DFT results

## CsTiO6Cl [P312], +2.4% biaxial strain in the (0001) plane
r2SCAN meta-GGA results
remark: without LO-TO splitting
highest zone-center phonon frequency: 735 cm-1

## TmZnAl [P63/mmc]
r2SCAN meta-GGA results
nearest neighbours (Zn–Al): 2.54 Å
nearest neighbours (Tm–Zn): 3.09 Å